ZnGaAlTe3Se [P1] by DFT-r2SCAN (remark: signs depend on the cell's orientation) -> d14 (SHG) -54.4 pm/V, d32 (SHG) -13.1 pm/V, d22 (SHG) -6.23 pm/V, d23 (SHG) -5.03 pm/V, d12 (SHG) -4.09 pm/V, d31 (SHG) 4.09 pm/V
Cs2ZrBr5I [I4mm], +1.6% biaxial strain in the (100) plane by DFT-r2SCAN -> frequency of the lowest Γ-point optical mode (negative values denote imaginary frequencies) 18.72 cm⁻¹, orientationally averaged electronic relative permittivity εr,∞ 3.243, isotropically averaged refractive index n(λ → ∞) 1.801
Na4Zn2GeSi [Amm2] by DFT-r2SCAN -> number of electrons in occupied 3p states per Si atom 4.0, silicon 3p band centre (filled states only, Fermi level at zero) -1.77 eV
Tl3Sb2AsTe6 [C2/m] by r²SCAN+rVV10 -> As quadrupolar coupling magnitude 8.63 MHz, highest pure quadrupole resonance frequency of arsenic 4.53 MHz
Mg4In7Bi [C2/m] by DFT-r2SCAN -> D(EF) 0.37 per eV per atom
Ba4As2I [R-3m] by r²SCAN+rVV10 -> plasma frequency ωp 1.21 eV, root-mean-square Fermi velocity 3.28 ×10⁵ m/s, λ × ρ0 114 ×10⁻¹⁶ Ω m², ωp,min 0.26 eV, ωp,max 1.46 eV, ρλ along the most favorable axis 77.8 ×10⁻¹⁶ Ω m²
intermetallic Zr4RhCu [Cmmm] by DFT-r2SCAN -> absorption cross section per unit volume of a small sphere in water from 400 to 700 nm 14 μm²/μm³, absorption cross section per unit volume of a small sphere in water from 700 to 1350 nm 3.8 μm²/μm³
calcium magnesium silicide (CaMgSi) [Pnma] by DFT-r2SCAN -> electron effective mass 0.50 m_e
Mg0.625Hg0.375S–Cd0.4375Zn0.5625S heterointerface on a (001) GaAs substrate by HSE06 + spin-orbit coupling -> conduction band discontinuity ΔEc (positive if higher in Cd0.4375Zn0.5625S) 0.347 eV, valence band discontinuity ΔEv (positive if higher in Mg0.625Hg0.375S) -0.113 eV, computed band gap Eg of Mg0.625Hg0.375S 2.363 eV, computed band gap Eg of Cd0.4375Zn0.5625S 2.596 eV
Mn2OF2 [P1] by r²SCAN+U -> separation of the two highest valence bands in the VBM spin channel 0.20 eV, splitting between the highest spin-up and highest spin-down valence states 0.23 eV
fergusonite LaNbO4 [C2/c], on the r2SCAN+D4 structure by DFT-r2SCAN (remark: of the electrons alone, at long wavelengths) -> index of refraction 2.11, linear birefringence 0.0954; vs experimental value: refractive index = 2.105 (at 589 nm, middle principal value)
ScNiRuSi2 [I-4m2] by DFT-r2SCAN -> number of electrons in occupied 3p states per Si atom 3.0, silicon 3p band centre (filled states only, Fermi level at zero) -4.03 eV
rubidium copper fluoride (Rb4CuF7) [C2/m] by DFT-HSE06 -> computed bandgap 2.27 eV
Ga2Te2Se [Cc] by r²SCAN+rVV10 and r²SCAN (remark: signs depend on the cell's orientation) -> piezoelectric charge coefficient d11 2.0 pC/N, piezoelectric charge coefficient d12 0.7 pC/N, piezoelectric charge coefficient d13 -0.2 pC/N, piezoelectric charge coefficient d15 3.3 pC/N, piezoelectric charge coefficient d24 4.1 pC/N, piezoelectric charge coefficient d26 -0.4 pC/N
Ca3PuN4 [P2/c] by DFT-r2SCAN -> largest spin magnetic moment in an atom-centered sphere 2.36 μ_B
MgCrF5 [P21/c] by r²SCAN+U -> hole mass 4° off the bc-plane normal 7.9 m_e, effective hole mass parallel to b 9.3 m_e, hole effective mass at 4 degrees from the crystallographic c direction 36 m_e